{"compound": "CaIr2P2", "space_group": "P3221, #154", "method": "r²SCAN", "rms displacement along one axis at 298 K (Ca) [Å]": 0.097, "rms displacement along one axis at 298 K (Ir) [Å]": 0.066, "rms displacement along one axis at 298 K (P) [Å]": 0.070}
{"compound": "BaCo2(PO4)2", "space_group": "R-3, #148", "method": "r²SCAN+U", "rms displacement along one axis at 298 K (Ba) [Å]": 0.096, "rms displacement along one axis at 298 K (Co) [Å]": 0.077, "rms displacement along one axis at 298 K (P) [Å]": 0.067, "rms displacement along one axis at 298 K (O) [Å]": 0.087}